Computed values

At the r²SCAN+rVV10 level, the (010) surface of TaNi5PoSe in Cmcm (no spin) shows a surface energy σ of 0.28 J m⁻². According to r2SCAN, the (100) surface of Ta4CN3 in Pm-3m has a surface energy σ of 1.25 J m⁻². At the r²SCAN+rVV10 level, a (112̄0)-oriented ordered Hg₀.₂Zn₀.₈S₀.₄Te₀.₆ surface in R3m (film thickness 8.3 Å) shows a surface energy σ of 0.27 J m⁻². At the PBEsol level, a (101̄0)-oriented PtAs surface in P6₃/mmc (film thickness 6.7 Å) shows a surface energy σ of 0.70 J m⁻². According to r2SCAN, a (310)-oriented anti-rutile Ti₂N surface has a surface energy σ of 2.61 J m⁻². At the r2SCAN level, a (111)-oriented Li₆Sn₂O₇ surface in P1̄ shows a surface energy σ of 0.87 J m⁻². At the PBEsol level, a (010)-oriented HfWTi₂O₈ surface in Cmmm (film thickness 10.0 Å) shows a surface energy σ of 0.66 J m⁻². At the r2SCAN level, a (010)-oriented CaCuGa₄ surface in Cmcm shows a surface energy σ of 0.82 J m⁻². At the r2SCAN level, a (101̄0)-oriented Re₄FeAlB₂ surface in P6̄m2 shows a surface energy σ of 2.55 J m⁻². According to r2SCAN, the (101) surface of La2WN3 in Immm has a surface energy σ of 1.33 J m⁻². At the r²SCAN+rVV10 level, the (11-22) surface of Nb2AuAl3 in P63/mmc shows a surface energy σ of 2.34 J m⁻². According to r2SCAN, a (103)-oriented LaSc₂TlN surface in P4/mmm has a surface energy σ of 0.99 J m⁻². According to LDA, a (100)-oriented Ti₅VRh₆ surface in Immm has a surface energy σ of 2.66 J m⁻². According to r2SCAN, a (112̄)-oriented Mg₆Pd₃Sn surface in C2/c has a surface energy σ of 0.90 J m⁻². At the r2SCAN level, the (101) surface of potarite (PdHg) shows a surface energy σ of 0.85 J m⁻². At the r²SCAN+rVV10 level, a (221)-oriented NF₃ surface in P2₁3 shows a surface energy σ of 0.07 J m⁻². According to r2SCAN, a (112̄3)-oriented Cr₃NbS₈ surface in R3̄m has a surface energy σ of 0.35 J m⁻². According to PBEsol, a (112̄0)-oriented SrZnO₂ surface in R3̄m (film thickness 3.8 Å) has a surface energy σ of 0.47 J m⁻². According to r2SCAN, a (041)-oriented johachidolite CaAlB₃O₇ surface has a surface energy σ of 1.30 J m⁻². At the r2SCAN level, a (210)-oriented FeCoSi₂ surface in P2₁ shows a surface energy σ of 2.22 J m⁻². According to r²SCAN+U, the (001) surface of ZnMoF5 in C2/c (ending in half a plane of ZnF over F) has a surface energy σ of 0.98 J m⁻². At the r²SCAN+rVV10 level, a (100)-oriented Nd₂SiS surface in I4₁/amd shows a surface energy σ of 0.89 J m⁻². At the r²SCAN+rVV10 level, the (101) surface of ThS2 in P4/nmm shows a surface energy σ of 0.71 J m⁻². According to r2SCAN, a (012̄)-oriented MnFe₄Ga surface in P1̄ has a surface energy σ of 2.15 J m⁻². At the r2SCAN level, a (110)-oriented PdGaSn surface in F4̄3m shows a surface energy σ of 0.83 J m⁻². According to PBEsol, a (010)-oriented Sc₃Bi₂S surface in Immm has a surface energy σ of 0.49 J m⁻². According to r2SCAN, a (101)-oriented SrLa₂Ta₂N₆ surface in I4/mmm (terminated by TaN over N) has a surface energy σ of 1.18 J m⁻². At the r2SCAN level, a (303̄2)-oriented Cu₇Ge₂ surface in P6̄2m shows a surface energy σ of 1.01 J m⁻². At the r2SCAN level, a (112)-oriented MnBe₁₅Sn₁₆P₃₂ surface in P4̄ (remark: may be polar) shows a surface energy σ of 1.04 J m⁻². At the PBEsol level, the (001) surface of Rh4Co in C2/m (5.6 Å film) shows a surface energy σ of 2.75 J m⁻². According to r2SCAN, a (0001)-oriented Zr₂Fe₃Ni surface in R3̄m has a surface energy σ of 2.42 J m⁻². According to r2SCAN, a (110)-oriented Mg₂HgSe₃ surface in Cmc2₁ has a surface energy σ of 0.33 J m⁻².